Computed values

We ran r2SCAN with HSE06's shift on amorphous B₅₉N₄₁ (ρ = 3.486 g/cm³) (remark: a learned potential made the glass; this method failed a lab check: refractive index) and found that its refractive index (633 nm) is 2.631. When amorphous In₂O₃-Ga₂O₃-ZnO-SiO₂ (26.6 mol% ZnO, 17.2 mol% SiO₂ and 13.3 mol% Ga₂O₃, balance In₂O₃) is calculated with r2SCAN with HSE06's shift (remark: a learned potential made the glass), the refractive index (633 nm) is 1.994. We ran r2SCAN with HSE06's shift on amorphous In₀.₈₆Zn₀.₁₄O₁.₄₃ (remark: a learned potential made the glass) and found that its refractive index (633 nm) is 2.182. We ran r2SCAN with HSE06's shift on amorphous Zr42Te58 oxide (remark: a learned potential made the glass) and found that its refractive index (633 nm) is 2.116. We ran r2SCAN with HSE06's shift on amorphous Si₀.₆₅N₀.₃₅ (ρ = 2.270 g/cm³) (remark: a learned potential made the glass; this method failed a lab check: refractive index) and found that its refractive index (633 nm) is 2.994. When amorphous Zn64In22Zr14 oxide is calculated with r2SCAN with HSE06's shift (remark: a learned potential made the glass), the refractive index (633 nm) is 2.093. We ran r2SCAN with HSE06's shift on amorphous B₂O₃-ZnO (47.1 mol% B₂O₃, balance ZnO) (remark: a learned potential made the glass) and found that its refractive index (633 nm) is 1.652. When amorphous Si₀.₇₁H₀.₁₆N₀.₁₃ (ρ = 2.346 g/cm³) is calculated with r2SCAN with HSE06's shift (remark: a learned potential made the glass; this method failed a lab check: refractive index), the refractive index (633 nm) is 3.747. We ran r2SCAN with HSE06's shift on amorphous Si₀.₆H₀.₂₁N₀.₁₉ (ρ = 2.312 g/cm³) (remark: a learned potential made the glass; this method failed a lab check: refractive index) and found that its refractive index (633 nm) is 3.194. When amorphous Zn53Sn38Ga9 oxide is calculated with r2SCAN with HSE06's shift (remark: a learned potential made the glass), the refractive index (633 nm) is 2.050. When amorphous Si₀.₆₅H₀.₃₅ (ρ = 1.802 g/cm³) is calculated with r2SCAN with HSE06's shift (remark: a learned potential made the glass; this method failed a lab check: refractive index), the refractive index (633 nm) is 3.195. When amorphous ZnO-SnO₂-Ga₂O₃ (39.8 mol% SnO₂ and 17 mol% Ga₂O₃, balance ZnO) is calculated with r2SCAN with HSE06's shift (remark: a learned potential made the glass), the refractive index (633 nm) is 2.027. When amorphous Si56H34N10 at 2.216 g/cm³ is calculated with r2SCAN with HSE06's shift (remark: a learned potential made the glass; this method failed a lab check: refractive index), the refractive index (633 nm) is 3.279. When amorphous B44H28Si28 at 1.985 g/cm³ is calculated with r2SCAN with HSE06's shift (remark: a learned potential made the glass; this method failed a lab check: refractive index), the refractive index (633 nm) is 3.280. When amorphous Si₀.₄₁B₀.₁₄C₀.₃₁N₀.₁₄ (ρ = 2.341 g/cm³) is calculated with r2SCAN with HSE06's shift (remark: a learned potential made the glass; this method failed a lab check: refractive index), the refractive index (633 nm) is 2.823. When amorphous SnO₂-Ga₂O₃-Al₂O₃-ZnO (17.1 mol% ZnO, 12.8 mol% Ga₂O₃ and 9.1 mol% Al₂O₃, balance SnO₂) is calculated with r2SCAN with HSE06's shift (remark: a learned potential made the glass), the refractive index (633 nm) is 1.994.